First-principles data

We ran r2SCAN+U, by a search for non-collinear orders on MnFe6In3GaTiO18 in Pnn2 and found that its net magnetic moment (non-collinear calculation) is 3.56 μB per formula unit.